Crystal; Symmetry; Case; Functional; Unpaired-spin count for q = -4
Hf3O3N2; #8; Ce substitutional on Hf (Ce_Hf), site 2a at 0.06 0 0.69; r²SCAN with HSE06 band edges; 2